Computed values

crystal  symmetry  case  theory  remark  result
Cd2TeS  R3m  -  r2SCAN+rVV10  -  E_hull 52 meV per atom; atomization energy per atom 2.66 eV atom⁻¹; theoretical density 5.40 g/cm3; formation energy with SOC -0.594 eV atom⁻¹
Sc6PtCu5  Cmmm, #65  -  GGA-PBEsol  -  density of states within about 0.4 eV of the Fermi energy 0.751 states/eV per atom
arsenopyrite-type FeSbS  -  (11-1) face, spin polarisation off  r2SCAN meta-GGA  -  γ_surf 1.1 J/m2
Hf0.74Si0.19Al0.07OxNy glass (N/(N+O) = 0.48)  -  -  r2SCAN+rVV10  a learned potential made the glass  amorphous limit of thermal conductivity (Cahill–Pohl) at 300 K 0.98 W/m·K; κ_min (Cahill-Pohl, high-T limit) 1.1 W/m·K; longitudinal acoustic velocity 5.19 km s⁻¹; transverse speed of sound 2.74 km s⁻¹
Mg2NiRh2PdZn2  P-4m2, #115  -  r2SCAN meta-GGA  -  interband contribution to ε2 at 3 eV 9.8; interband contribution to ε2 at 5 eV 6.2
La3TiO6  Cmc21  -  r2SCAN+U+rVV10  -  formation energy per atom -3.6 eV atom⁻¹
BaSrHf3S8  Cm, #8  -  GGA-PBEsol  without LO-TO splitting  top zone-centre optical mode 352 cm⁻¹
half-Heusler LiAlSi  -  hole carriers  r2SCAN + SOC  The undoped crystal's own electrons and holes change the coefficient by 10 μV/K or more up to 10¹⁹ per cm³ at 600 K and up to 10²⁰ at 900 K, and the second set's often at heavier doping and lower temperature too. Those values hang on the gap, and on giving electrons and holes the same relaxation time. r2SCAN usually makes a gap too narrow. HSE06 gives these bands a gap of 0.47 eV  thermoelectric power (TEP) at 600 K with doping of 1e+18 per cubic centimetre 110 uV/K; thermoelectric power (TEP) at 600 K with doping of 1e+19 per cubic centimetre 330 uV/K; thermoelectric power (TEP) at 600 K with doping of 1e+20 per cubic centimetre 200 uV/K; thermoelectric power (TEP) at 600 K with doping of 1e+21 per cubic centimetre 61 uV/K
I-42d AgAlSe2(101) on P63/mmc InSe(0001)  -  -  r2SCAN+rVV10 with HSE06 band edges  -  VBM of the film relative to the substrate -0.200 eV; CBM of the film relative to the substrate 0.990 eV
Ag2Al5  R-3m  -  r2SCAN meta-GGA  -  λep 0.42; relative contribution of the three lowest phonon branches to λ 19 %; superconducting critical temperature Tc 0.49 K; Tc (anisotropic) 0.57 K; superconducting transition temperature from the McMillan formula 0.61 K; Tc (Allen-Dynes) 0.62 K
BiMgO3  R-3, #148  -  r2SCAN meta-GGA  -  elastic stiffness constant C15 2.2 GPa
YZn3Ga2  Immm, #71  -  r2SCAN meta-GGA  -  free-carrier plasma frequency 3.82 eV; root mean square (RMS) electron velocity on the Fermi surface 6.77 ×10⁵ m/s; resistivity–mean free path product (ρλ) 25.5 ×10⁻¹⁶ Ω m²; ωp,min 3.32 eV; maximum plasma energy ħω_p 4.18 eV; product of resistivity and electron mean free path along the most favourable axis 20.4 ×10⁻¹⁶ Ω m²